Calculated properties

Q: What does hybrid DFT (HSE06) give for BeSiN2 (P-4m2)?
A: The bulk modulus calculated with the HSE06 hybrid functional is 251 GPa, the HSE06 shear modulus G is 193 GPa and the elastic modulus E at the HSE06 level is 462 GPa.

Task: estimate the hybrid DFT (HSE06) result for InTiZrN (P-3m1, no. 164).
Answer: bulk modulus calculated with the HSE06 hybrid functional 147 GPa, HSE06 shear modulus G 99 GPa and elastic modulus E at the HSE06 level 243 GPa